Computed values

Within r2SCAN+rVV10 with HSE06 band edges, P63mc ZnS(0001)B [4H polytype] on Fd-3m C(111), fit 2 is found to have a valence band offset E$_{v}$(ZnS) − E$_{v}$(C) of -0.167 eV and a conduction band offset E$_{c}$(ZnS) − E$_{c}$(C) of -2.03 eV. Within DFT (PBEsol), InAl$_{2}$PAs$_{2}$ (space group I$\bar{4}$m2, #119) (3 GPa) is found to have a cell volume per atom of 22.7 Å3/atom. Within DFT (r2SCAN), Pt$_{5}$In$_{2}$S$_{6}$ (space group P2$_{1}$/c, #14) is found to have a platinum 5d occupation number per atom of 8.6, a band center ε_5d − E$_{VBM}$ of occupied Pt states of -3.77 eV, an indium 5s occupation number per atom of 1.7, a band center ε_5s − E$_{VBM}$ of occupied In states of -4.04 eV, an indium 5p occupation number per atom of 1.2 and a sulfur 3p occupation number per atom of 4.4. Pt2Cu3 (space group R-3m) was studied in hybrid DFT (HSE06), where its calculated energy band gap equals 0.00 eV. Within AMSET (on r2SCAN's bands), palladium phosphide sulfide (space group Pbcn, #60) is found to have an electron mobility (μ$_{e}$) of the cell's absorber of 122.8 cm² V⁻¹ s⁻¹ and a hole drift mobility in the PV cell of 11.0 cm² V⁻¹ s⁻¹. Within DFT (r2SCAN), MgRhAuZn (space group Pmmm, #47) is found to have a K$_{0}$ of 139 GPa. YScRuSi$_{2}$ (space group I$\bar{4}$m2, #119) was studied in DFT (r2SCAN), where its interband ε$_{2}$ at 3 eV equals 16 and its interband ε$_{2}$ at 5 eV equals 8.1. the AgCu$_{2}$PSe$_{4}$(100) surface (space group I$\bar{4}$2m, #121) (t$_{film}$ = 8.6 Å) was studied in hybrid DFT (HSE06), where its calculated direct gap E$_{g}$,dir equals 1.654 eV. The (11-20) surface of TaCo3 (space group P63/mmc) was studied in DFT (r2SCAN), where its WF equals 4.52 eV. Within hybrid DFT (HSE06), strontium hafnium oxide (space group P4/mbm, #127) is found to have a high-frequency relative permittivity of 3.88, an optical refractive index of 1.97, a Δn of 0.015, a normal-incidence reflectivity from ε$_{∞}$ of 0.107 and an electronic polarisability of 8.02 Å³ per formula unit. Within DFT (r2SCAN), Ni$_{8}$Ge$_{2}$Sb (space group C2/m, #12) is found to have an abs(C$_{Q}$) for Sb of 127 MHz and a highest ν$_{NQR}$(Sb) of 38.2 MHz. Within HSE06 + spin-orbit coupling, mobile holes (h⁺) in rhenium nitride tetrachloride (space group I4, #79) is found to have a thermoelectric power at 600 K and a carrier density of 1e+18 cm⁻³ of 821 μV K⁻¹, a thermoelectric power at 600 K and a carrier density of 1e+19 cm⁻³ of 622 μV K⁻¹, a thermoelectric power at 600 K and a carrier density of 1e+20 cm⁻³ of 425 μV K⁻¹ and a thermoelectric power at 600 K and a carrier density of 1e+21 cm⁻³ of 234 μV K⁻¹. Within DFT (r2SCAN), Sr$_{2}$LuReO$_{6}$ (space group P$\bar{1}$, #2) is found to have a magnetic moment per atom of 0.00 μB per atom. PdPtBi (space group C2/m) was studied in DFT (r2SCAN), where its elastic stiffness constant C$_{11}$ equals 147 GPa, its elastic stiffness constant C$_{12}$ equals 85.1 GPa, its elastic stiffness constant C$_{13}$ equals 81.2 GPa, its elastic stiffness constant C$_{22}$ equals 123 GPa, its elastic stiffness constant C$_{23}$ equals 72.6 GPa and its elastic stiffness constant C$_{33}$ equals 88.6 GPa. C6H18N4O6 (space group P21/c) was studied in r2SCAN+rVV10, where its mean Bader atomic volume of carbon equals 8.0 Å³, its mean Bader atomic volume of hydrogen equals 5.0 Å³, its mean Bader atomic volume of oxygen equals 16.1 Å³ and its mean Bader atomic volume of nitrogen equals 9.0 Å³. YScMo$_{2}$ (space group P4mm, #99) was studied in DFT (r2SCAN), where its N(E$_{F}$) equals 0.87 per eV per atom. MgMnTeO$_{6}$ (space group P312, #149) (300 K) was studied in r2SCAN+U, where its κ-weighted median phonon group velocity for transport along the least conductive direction equals 2.2 km s⁻¹ and its median phonon lifetime (heat-carrying modes, minimum-κ direction) equals 13 ps. Na$_{3}$LiPu$_{2}$O$_{6}$ (space group C2/m, #12) was studied in DFT (r2SCAN), where its effective hole mass 3° away from the [10$\bar{1}$] direction equals 9.7 m₀ and its effective hole mass 3° away from the [101] direction equals 18 m₀. Experiment gives Sr2InNbO6 (phase not stated) a static permittivity of 26 (ceramic, microwave frequency). Within HSE06+D3, Sr2InNbO6 (space group P21/c) is found to have a static dielectric constant κ of 23.1. Within DFT (r2SCAN), Na$_{2}$Cu$_{2}$SnS$_{4}$ (space group C2/m, #12) is found to have a ratio of absorption cross-section to particle volume for a small sphere suspended in water at wavelengths of 400 to 700 nm of 9.8 μm²/μm³ and a ratio of absorption cross-section to particle volume for a small sphere suspended in water at wavelengths of 700 to 1350 nm of 2.4 μm²/μm³. Within r2SCAN + spin-orbit coupling, holes in AgTiO(AsO4) (space group C2/c) (remark: The holes are so heavy that they may hop rather than move in bands, which the calculation assumes) is found to have a largest ratio of power factor to scattering time at room temperature of 11 ×10¹⁰ W/(m K² s), a largest ratio of power factor to scattering time at 600 K of 11 ×10¹⁰ W/(m K² s) and a largest ratio of power factor to scattering time at 900 K of 9.9 ×10¹⁰ W/(m K² s). Ba2CoSbO6 (space group I4/mmm) was studied in GW (G₀W₀@r2SCAN), where its calculated energy band gap equals 1.95 eV. CaAg2In4 (space group Pnma) was studied in DFT (r2SCAN), where its 3d-projected local density of states at the Fermi level per eV per calcium atom equals 0.29, its 4d-projected local density of states at the Fermi level per eV per silver atom equals 0.047, its 5s-projected local density of states at the Fermi level per eV per indium atom equals 0.079 and its 5p-projected local density of states at the Fermi level per eV per indium atom equals 0.32. Ba$_{3}$Zr$_{2}$S$_{7}$ (space group I4/mmm, #139) was studied in r2SCAN+rVV10 (remark: has imaginary modes), where its most negative phonon frequency equals -63 cm-1, its ω$_{max}$ equals 460 cm-1 and its highest long-wavelength LO phonon frequency ω$_{LO}$ equals 433 cm-1. Experimentally, Fe (P63/mmc) has a bulk modulus of 160 GPa (hcp (ε), 298 K, third-order Birch-Murnaghan fit, high-pressure phase extrapolated to zero pressure, X-ray diffraction compression). Within DFT (r2SCAN), hcp Fe (space group P63/mmc) is found to have a d(log moment)/d(log volume) of 0.59 and a bulk modulus of elasticity of 147 GPa. Within HSE06 + spin-orbit coupling, YPtGe$_{2}$ (space group Immm, #71) is found to have a Seebeck coefficient S$_{a}$ of the undoped material at room temperature of 7 μV K⁻¹, a Seebeck coefficient S$_{a}$ of the undoped material at 600 K of 14 μV K⁻¹, a Seebeck coefficient S$_{a}$ of the undoped material at 900 K of 19 μV K⁻¹, a Seebeck coefficient S$_{b}$ of the undoped material at room temperature of 9 μV K⁻¹, a Seebeck coefficient S$_{b}$ of the undoped material at 600 K of 13 μV K⁻¹ and a Seebeck coefficient S$_{b}$ of the undoped material at 900 K of 13 μV K⁻¹. Within PBE0, CdMnTe$_{2}$ (space group Pmm2, #25) (remark: not the ground state) is found to have a largest on-site spin moment of 4.692 Bohr magnetons. Holes in Mg3Ta6O11 (space group P-3m1) was studied in HSE06 + spin-orbit coupling, where its thermoelectric power at 900 K and a carrier density of 1e+18 cm⁻³ equals 546 μV K⁻¹, its thermoelectric power at 900 K and a carrier density of 1e+19 cm⁻³ equals 513 μV K⁻¹, its thermoelectric power at 900 K and a carrier density of 1e+20 cm⁻³ equals 319 μV K⁻¹ and its thermoelectric power at 900 K and a carrier density of 1e+21 cm⁻³ equals 141 μV K⁻¹. Within DFT (r2SCAN), a random mixed crystal of SrSn$_{0.75}$Zr$_{0.25}$O$_{3}$ (space group Pnma, #62) is found to have an E$_{mix}$ of -6.0 meV atom⁻¹, an interaction parameter Ω of -0.160 eV per shared site, a crystallographic density D$_{x}$ of 6.13 g/cm^3 and a relative excess volume V^E/V$_{Vegard}$ of 0.0 %. Within r2SCAN+rVV10, Sc$_{6}$Sb$_{5}$Te (space group C2/m, #12) is found to have a V$_{zz}$(Te) of -0.38 ×10²¹ V/m² and a Te-site field-gradient asymmetry parameter of 0.39. Mn$_{3}$P (space group I$\bar{4}$, #82) was studied in DFT (r2SCAN), where its minimum Mn–P interatomic distance equals 2.38 Å. Within DFT (r2SCAN), AgBSe$_{2}$ (space group P2$_{1}$, #4) is found to have a silver 4d occupation number per atom of 9.8, a band center ε_4d − E$_{VBM}$ of occupied Ag states of -3.77 eV, a boron 2p occupation number per atom of 2.3, a selenium 4p occupation number per atom of 4.4 and a band center ε_4p − E$_{VBM}$ of occupied Se states of -3.47 eV.